Calculated properties

Te₂O₃F₂ (P1̄), +2% biaxial strain in the (001) plane; HSE06+D3(BJ) (remark: without LO-TO splitting); maximum zone-center phonon frequency (no LO-TO splitting) 768 1/cm
AgCuZnGeTe₄ (I4̄); hybrid DFT (HSE06); theoretical minimum direct band gap 0.35 eV
ErPdZn (P6̄2m), (112̄1) slab, PdZn-terminated, with Er beneath; DFT (r2SCAN); E_vac − E_F 3.8 eV
Cu₆GeTaS₈ (P6₃mc); DFT (r2SCAN); unscreened plasma frequency 1.53 eV; r.m.s. Fermi speed 1.99 ×10⁵ m/s; ρ_0λ product 42.7 ×10⁻¹⁶ Ω m²; minimum unscreened plasma frequency 1.27 eV; maximum plasma energy ħω_p 1.65 eV; ρλ along the most favorable axis 36.8 ×10⁻¹⁶ Ω m²
Fd-3m Ca2Ta2O7(110) on C2/c LiTa3O8(110); r2SCAN+rVV10; work per unit area to separate the interface into two free surfaces 1.19 J m-2; closest atomic contact across the interface 1.92 Å; interface dipole potential -2.38 eV
NiPd₄Zn₅ (P4/mmm); DFT (r2SCAN); Ni 3d partial density of states at the Fermi level per eV per Ni atom 0.51; Pd 4d partial density of states at the Fermi level per eV per Pd atom 0.19; Zn 3d partial density of states at the Fermi level per eV per Zn atom 0.007
DyTmO₂(OH)₂ (Pm); DFT (r2SCAN); energy separation between the two highest valence bands 0.38 eV
B₀.₉₆₇Mn₀.₀₃₃N (P6₃/mmc), random substitutional alloy; r2SCAN+rVV10 (remark: The cell didn't keep the structure that is given, since its atoms moved up to 1.1 Å from their sites, so its values are those of a distorted form); alloy mixing energy E_mix 60.8 meV/atom; regular solution parameter Ω 3.775 eV per shared site; total spin moment per atom 0.07 μ_B/atom; calculated density 2.41 g/cm3; relative excess volume V^E/V_Vegard 1.3 %
Cr4AsP (P4/nmm), 2 + 2 superlattice; PBEsol+SOC (remark: not the ground state); net magnetization 1.2 μ_B/atom
GaAl₃BAs₅ (R3m), -1.5% biaxial strain in the (0001) plane; PET-OMat-S (machine-learned potential); lowest zone-center optical phonon frequency (negative if imaginary) 47.65 1/cm
Fe₈Co₂Si (C2/m); DFT (r2SCAN); average volume per atom 11 Å3/atom
MgIr₃In₂ (P4/mmm); DFT (r2SCAN) (remark: metallic, and in good metals electrons carry most of the heat); Pugh's ductility index (B/G) 2.13; longitudinal speed of sound 4.61 km s⁻¹; transverse wave speed c_T 2.48 km s⁻¹; mean acoustic wave velocity 2.77 km s⁻¹; Θ_D 326 K; amorphous limit of the lattice thermal conductivity 0.84 W m⁻¹ K⁻¹